First-principles data

| crystal | theory | remark | result |
|---|---|---|---|
| SrTiO₃(100) contacted by In(101) | r2SCAN+rVV10 with HSE06 band edges | this method failed a lab check: a barrier's change between two metals on one substrate | electron injection barrier 0.45 eV; hole injection barrier 2.88 eV |
| Sr₂SnS₄(010) contacted by Ag(110) | r2SCAN+rVV10 with HSE06 band edges | this method failed a lab check: a barrier's change between two metals on one substrate | electron injection barrier 1.34 eV; hole injection barrier 2.25 eV |
| amorphous Ta1O2.14N0.24 on monolayer MoS2 | r2SCAN with hybrid band edges | a learned potential made the glass; this method failed its lab check | conduction-band offset (Ta₁O₂.₁₄N₀.₂₄ minus MoS₂) 0.907 eV; valence-band offset (MoS₂ minus Ta₁O₂.₁₄N₀.₂₄) 1.786 eV |
| Pd(001) on Al2O3(11−20) (corundum structure) | r2SCAN+rVV10 with HSE06 band edges | - | electron injection barrier 3.73 eV |
| TmN(100) contacted by TaTe₄(100) | r2SCAN+rVV10 with HSE06 band edges | this method failed a lab check: a barrier's change between two metals on one substrate; 4f levels left out | electron injection barrier 0.613 eV; hole injection barrier 0.323 eV |
| NiGa/Ge(100) | r2SCAN with HSE06 band edges | this method failed a lab check: a barrier's change between two nitrides or other such compounds on Si or Ge | electron injection barrier 0.604 eV; hole injection barrier 0.0485 eV |
| RbNdS₂(101̄4) contacted by Ga(111) | r2SCAN+rVV10 with HSE06 band edges | this method failed a lab check: a barrier's change between two metals on one substrate; 4f levels left out | electron injection barrier 0.61 eV; hole injection barrier 2.46 eV |
| Tl/BeTe(110) | r2SCAN with HSE06 band edges | this method failed a lab check: a barrier's change between two contacts on one III–V crystal; this method failed a lab check: a barrier's change between two nitrides or other such compounds on Si or Ge | electron injection barrier 2.32 eV; hole injection barrier 0.09 eV |